{"formula": "Ba2LaInO5", "sg": "Cmc21", "xc": "r2SCAN meta-GGA", "electron Frohlich coupling": 2.07, "electron polaron binding [meV]": 112, "electron polaron mass [m_e]": 0.65, "hole Frohlich coupling": 8.36, "mean longitudinal polar phonon [meV]": 53}
{"formula": "MgSn(BO3)2", "sg": "R-3", "xc": "r2SCAN meta-GGA", "electron Frohlich coupling": 2.28, "electron polaron binding [meV]": 181, "electron polaron mass [m_e]": 1.1, "hole Frohlich coupling": 5.35, "hole polaron binding [meV]": 446, "mean longitudinal polar phonon [meV]": 78}
{"formula": "thortveitite-type indium disilicate", "xc": "r2SCAN meta-GGA", "electron Frohlich coupling": 1.80, "electron polaron binding [meV]": 124, "electron polaron mass [m_e]": 0.54, "mean longitudinal polar phonon [meV]": 67}
{"formula": "LiSrBO3", "sg": "P21/c", "xc": "r2SCAN meta-GGA", "electron Frohlich coupling": 2.85, "electron polaron binding [meV]": 174, "electron polaron mass [m_e]": 1.0, "hole Frohlich coupling": 7.63, "mean longitudinal polar phonon [meV]": 59}
{"formula": "triclinic Ga₂S₃SeZn", "sg": "P1, no. 1", "xc": "r2SCAN meta-GGA", "electron Frohlich coupling": 0.555, "electron polaron binding [meV]": 21, "electron polaron mass [m_e]": 0.25, "hole Frohlich coupling": 1.12, "hole polaron binding [meV]": 42, "mean longitudinal polar phonon [meV]": 37}
{"formula": "LuNbO₆Sr₂ double perovskite", "xc": "r2SCAN meta-GGA", "electron Frohlich coupling": 2.76, "electron polaron binding [meV]": 202, "mean longitudinal polar phonon [meV]": 71}
{"formula": "orthorhombic B₇Li₅O₁₄Rb₂", "sg": "Ama2, no. 40", "xc": "r2SCAN meta-GGA", "electron Frohlich coupling": 3.24, "electron polaron binding [meV]": 201, "electron polaron mass [m_e]": 1.2, "hole Frohlich coupling": 14.5, "mean longitudinal polar phonon [meV]": 59}
{"formula": "Ca3AsCl3", "sg": "Pm-3m", "xc": "r2SCAN+rVV10 and r2SCAN", "electron Frohlich coupling": 1.99, "electron polaron binding [meV]": 69, "electron polaron mass [m_e]": 0.80, "hole Frohlich coupling": 1.93, "hole polaron binding [meV]": 67, "hole polaron mass [m_e]": 0.77}
{"formula": "triclinic CGeO₇Y₂", "sg": "P1̄, no. 2", "xc": "r2SCAN meta-GGA", "electron Frohlich coupling": 2.58, "electron polaron binding [meV]": 165, "electron polaron mass [m_e]": 1.1, "hole Frohlich coupling": 9.03, "mean longitudinal polar phonon [meV]": 62}
{"formula": "hexagonal ClInK₆Te₄", "sg": "P6₃mc, no. 186", "xc": "r2SCAN+rVV10 and r2SCAN", "electron Frohlich coupling": 2.13, "electron polaron binding [meV]": 38, "electron polaron mass [m_e]": 0.52, "hole Frohlich coupling": 3.90, "hole polaron binding [meV]": 72, "mean longitudinal polar phonon [meV]": 17}
{"formula": "Cs2Mg(SCN)4·2H2O", "sg": "C2/c", "xc": "r2SCAN+rVV10 and r2SCAN", "electron Frohlich coupling": 5.17, "electron polaron binding [meV]": 164, "hole Frohlich coupling": 17.3, "mean longitudinal polar phonon [meV]": 31}
{"formula": "AgGaTe2", "sg": "P21/c", "xc": "r2SCAN+rVV10 and r2SCAN", "electron Frohlich coupling": 0.170, "electron polaron binding [meV]": 3.1, "electron polaron mass [m_e]": 0.10, "mean longitudinal polar phonon [meV]": 18}
{"formula": "rhombohedral S₂TlTm", "sg": "R3̄m, no. 166", "xc": "r2SCAN+rVV10 and r2SCAN", "electron Frohlich coupling": 2.27, "electron polaron binding [meV]": 66, "electron polaron mass [m_e]": 1.5, "hole Frohlich coupling": 1.45, "hole polaron binding [meV]": 42, "hole polaron mass [m_e]": 0.46}
{"formula": "tetragonal Ba₃Sn₂", "sg": "P4₃2₁2, no. 96", "xc": "r2SCAN meta-GGA", "electron Frohlich coupling": 0.662, "electron polaron binding [meV]": 7.7, "electron polaron mass [m_e]": 1.1, "mean longitudinal polar phonon [meV]": 12}
{"formula": "orthorhombic N₃WY", "sg": "Cmcm, no. 63", "xc": "r2SCAN meta-GGA", "electron Frohlich coupling": 1.17, "electron polaron binding [meV]": 83, "electron polaron mass [m_e]": 1.0, "hole Frohlich coupling": 1.39, "hole polaron binding [meV]": 100, "hole polaron mass [m_e]": 1.6}
{"formula": "trigonal BaGaHSn", "sg": "P3m1, no. 156", "xc": "r2SCAN meta-GGA", "electron Frohlich coupling": 0.093, "electron polaron binding [meV]": 3.1, "electron polaron mass [m_e]": 0.044, "hole Frohlich coupling": 0.162, "hole polaron binding [meV]": 5.5, "hole polaron mass [m_e]": 0.19}
{"formula": "monoclinic Ge₂Li₄N₆Sr₃", "sg": "C2/m, no. 12", "xc": "r2SCAN meta-GGA", "electron Frohlich coupling": 1.63, "electron polaron binding [meV]": 79, "electron polaron mass [m_e]": 0.48, "hole Frohlich coupling": 3.02, "hole polaron binding [meV]": 149, "hole polaron mass [m_e]": 2.3}
{"formula": "tetragonal C₂Ca₁₁N₁₀", "sg": "P4₂/mnm, no. 136", "xc": "r2SCAN meta-GGA", "electron Frohlich coupling": 1.68, "electron polaron binding [meV]": 89, "electron polaron mass [m_e]": 0.75, "mean longitudinal polar phonon [meV]": 52}
{"formula": "AgAsF6", "sg": "P-31c", "xc": "r2SCAN meta-GGA", "electron Frohlich coupling": 4.28, "electron polaron binding [meV]": 145, "electron polaron mass [m_e]": 1.7, "hole Frohlich coupling": 23.2, "mean longitudinal polar phonon [meV]": 32}
{"formula": "monoclinic Cu₂S₂Se₂SiZn", "sg": "C2, no. 5", "xc": "r2SCAN meta-GGA", "electron Frohlich coupling": 0.288, "electron polaron binding [meV]": 9.8, "electron polaron mass [m_e]": 0.20, "hole Frohlich coupling": 0.599, "hole polaron binding [meV]": 20, "hole polaron mass [m_e]": 0.91}
{"formula": "rhombohedral RhS₆Sc₃", "sg": "R3̄, no. 148", "xc": "r2SCAN meta-GGA", "electron Frohlich coupling": 0.743, "electron polaron binding [meV]": 31, "electron polaron mass [m_e]": 1.1, "mean longitudinal polar phonon [meV]": 41}
{"formula": "rhombohedral BiO₃Zn", "sg": "R3, no. 146", "xc": "r2SCAN meta-GGA", "electron Frohlich coupling": 2.08, "electron polaron binding [meV]": 115, "electron polaron mass [m_e]": 1.8, "hole Frohlich coupling": 3.22, "hole polaron binding [meV]": 181, "hole polaron mass [m_e]": 6.3}
{"formula": "monoclinic InNbO₄ (indium niobate)", "sg": "C2/m, no. 12", "xc": "r2SCAN meta-GGA", "electron Frohlich coupling": 5.39, "hole Frohlich coupling": 5.10, "hole polaron binding [meV]": 392, "mean longitudinal polar phonon [meV]": 72}
{"formula": "cubic CoMnSiTi", "sg": "F4̄3m, no. 216", "xc": "r2SCAN meta-GGA", "electron Frohlich coupling": 0.391, "electron polaron binding [meV]": 21, "electron polaron mass [m_e]": 2.3, "hole Frohlich coupling": 0.207, "hole polaron binding [meV]": 11, "hole polaron mass [m_e]": 0.69}